First-principles data

## PdAu2 (space group No. 71)
r2SCAN results
mass per unit volume: 16.69 g/cm³
energy relative to competing phases: 2 meV/atom
atomization energy per atom: 3.75 eV atom⁻¹
density of states at the Fermi energy: 0.30 per eV per atom

## thallium magnesium trifluoride fluoroperovskite
r2SCAN results
mass per unit volume: 6.98 g/cm³
energy relative to competing phases: -1 meV/atom
atomization energy per atom: 4.36 eV atom⁻¹